Computed values

At the r²SCAN level, TiTa$_4$W$_3$ (space group #47) shows a cell volume V (8 atoms) of 135.4 Å³.

At the N12 level, SrCr$_2$C$_2$ (space group #139) shows a cell volume V (10 atoms) of 135.4 Å³.

According to PET-OMat-S (machine-learned potential), Ca$_2$Ir$_2$Ga (space group #71) has a cell volume V of 208.4 Å³ and a number of atoms in the cell of 10.

According to PBE+D3, c-Zr3N4 (space group I-43d) has a cell volume V of 303.5 Å³ and a number of atoms in the cell of 28.

At the r²SCAN level, h-yttrium indate shows a cell volume V (30 atoms) of 420.3 Å³.

At the r²SCAN level, TiMo$_2$ (space group #139) shows a cell volume V (Z = 2) of 94.21 Å³.

At the r2SCAN+D3(BJ) level, C$_2$ZnN$_2$Se$_2$ (space group #14) shows a cell volume V (14 atoms) of 269.3 Å³ and a volume per atom of 19.23 Å³.

According to HSE, MgBeGaF7 (space group P213) has a cell volume V (Z = 4) of 583.2 Å³ and a volume per atom of 14.58 Å³.

According to r2SCAN+rVV10, Sc$_4$Hf$_3$S$_{12}$ (space group #12) has a cell volume V (Z = 2) of 826.5 Å³.

According to r²SCAN, PdGa (space group P213) has a cell volume V of 118.0 Å³ and a number of formula units Z of 4.

According to r²SCAN, Na$_2$InGaS$_4$ (space group #82) has a cell volume V of 394.0 Å³, a number of formula units Z of 2 and a volume per atom of 24.62 Å³.

According to r²SCAN, ZrTi3TaN5 (space group R3m) has a cell volume V (hexagonal axes, Z = 3) of 306.0 Å³.

According to GGA-PBE, Cs$_2$MoNaF$_6$ (space group #225) has a cell volume V of 728.8 Å³ and a number of atoms in the cell of 40.

At the r2SCAN+rVV10 level, KCa$_{11}$Sb$_6$ (space group #129) shows a cell volume V (Z = 2) of 1152 Å³ and a volume per atom of 32.01 Å³.

At the GGA-PBEsol level, Mn$_2$WSi (space group #225) shows a cell volume V (Z = 4) of 188.5 Å³.

At the r²SCAN level, Ti$_9$In$_4$C$_6$ (space group #166) shows a cell volume V (hexagonal axes) of 793.4 Å³ and a number of formula units Z of 3.

According to SevenNet-0 (machine-learned potential), PbTiO$_2$Se (space group #25) has a cell volume V of 92.11 Å³ and a number of atoms in the cell of 5.

According to r²SCAN, CrPd$_4$Pt$_3$ (space group #71) has a cell volume V (Z = 2) of 237.9 Å³ and a volume per atom of 14.87 Å³.

According to GGA-PBE, YAlN$_2$ (space group #166) has a cell volume V (hexagonal axes, Z = 3) of 138.8 Å³.

According to GGA-PBE, WFe$_2$Al (space group #225) (remark: not the ground state) has a cell volume V of 201.7 Å³ and a number of atoms in the cell of 16.

According to r²SCAN, YAuCd (space group #123) has a cell volume V of 133.6 Å³ and a number of formula units Z of 2.

According to r2SCAN+rVV10, PbSi$_2$O$_6$ (space group #136) has a cell volume V (18 atoms) of 171.9 Å³.

At the MS1 level, ZnAl$_2$GeN$_4$ (space group #6) shows a cell volume V of 87.59 Å³ and a number of atoms in the cell of 8.

At the HISS level, Mg$_2$YNi$_2$ (space group #139) shows a cell volume V (10 atoms) of 182.1 Å³ and a volume per atom of 18.21 Å³.

According to r2SCAN+D4, Na$_3$BiS$_4$ (space group #217) has a cell volume V (16 atoms) of 369.3 Å³ and a volume per atom of 23.08 Å³.

At the BLYP level, YSc$_2$InN (space group #123) shows a cell volume V (5 atoms) of 100.9 Å³.

According to HSE06+D3(BJ), TiTaS (space group #129) has a cell volume V (6 atoms) of 92.26 Å³.

According to GGA-PBEsol, MgHg$_5$Se$_6$ (space group #155) has a cell volume V (hexagonal axes, Z = 3) of 1010 Å³.

According to r²SCAN, LaGaTeS (space group #6) has a cell volume V of 212.0 Å³, a number of atoms in the cell of 8 and a volume per atom of 26.50 Å³.

At the r2SCANh level, NaSbSe$_2$ (space group #7) shows a cell volume V of 226.6 Å³ and a number of atoms in the cell of 8.

According to r²SCAN, ScCu$_2$ (space group #139) has a cell volume V of 88.98 Å³, a number of atoms in the cell of 6 and a volume per atom of 14.83 Å³.

According to r2SCAN+rVV10, Hg$_2$Mo$_3$Te$_3$ (space group #63) has a cell volume V (32 atoms) of 828.2 Å³.